DFT results

With DFT-r2SCAN, we obtain for Sc6PdGa3 (P21/m, #11) a Sc 3d contribution to N(EF) in states per eV per Sc atom of 0.93, a Pd 4d contribution to N(EF) in states per eV per Pd atom of 0.30, a Ga 4s contribution to N(EF) in states per eV per Ga atom of 0.030 and a Ga 4p contribution to N(EF) in states per eV per Ga atom of 0.34. Calculations on CuNi4InSe8 (F-43m) with DFT-r2SCAN yield a Cu 3d contribution to N(EF) in states per eV per Cu atom of 0.25, a Ni 3d contribution to N(EF) in states per eV per Ni atom of 0.27, an In 5s contribution to N(EF) in states per eV per In atom of 0.011, an In 5p contribution to N(EF) in states per eV per In atom of 0.039 and a Se 4p contribution to N(EF) in states per eV per Se atom of 0.43. Calculations on Ta6CoSn2 (P-62m, #189) with DFT-r2SCAN yield a Ta 5d contribution to N(EF) in states per eV per Ta atom of 0.59, a Co 3d contribution to N(EF) in states per eV per Co atom of 0.45, a Sn 5s contribution to N(EF) in states per eV per Sn atom of 0.008 and a Sn 5p contribution to N(EF) in states per eV per Sn atom of 0.043. With DFT-r2SCAN, we obtain for CuMn3Cr8Se16 (R3m, #160) a Cu 3d contribution to N(EF) in states per eV per Cu atom of 0.38, a Mn 3d contribution to N(EF) in states per eV per Mn atom of 0.089, a Cr 3d contribution to N(EF) in states per eV per Cr atom of 0.076 and a Se 4p contribution to N(EF) in states per eV per Se atom of 0.21. Calculations on Zr3TiSb2 (Immm) with DFT-r2SCAN yield a Zr 4d contribution to N(EF) in states per eV per Zr atom of 0.50, a Ti 3d contribution to N(EF) in states per eV per Ti atom of 0.38, a Sb 5s contribution to N(EF) in states per eV per Sb atom of 0.005 and a Sb 5p contribution to N(EF) in states per eV per Sb atom of 0.054. With DFT-r2SCAN, we obtain for Ca3Ag4Zn4 (C2/m, #12) a Ca 3d contribution to N(EF) in states per eV per Ca atom of 0.51, an Ag 4d contribution to N(EF) in states per eV per Ag atom of 0.032 and a Zn 3d contribution to N(EF) in states per eV per Zn atom of 0.005. Calculations on LaIr2GaSn (P4/nmm, #129) with DFT-r2SCAN yield a La 5d contribution to N(EF) in states per eV per La atom of 0.87, a La 4f contribution to N(EF) in states per eV per La atom of 0.12, an Ir 5d contribution to N(EF) in states per eV per Ir atom of 0.50, a Ga 4s contribution to N(EF) in states per eV per Ga atom of 0.053, a Ga 4p contribution to N(EF) in states per eV per Ga atom of 0.73 and a Sn 5s contribution to N(EF) in states per eV per Sn atom of 0.061. Calculations on Ag6AuZn5 (Immm, #71) with DFT-r2SCAN yield an Ag 4d contribution to N(EF) in states per eV per Ag atom of 0.040, an Au 5d contribution to N(EF) in states per eV per Au atom of 0.060 and a Zn 3d contribution to N(EF) in states per eV per Zn atom of 0.005.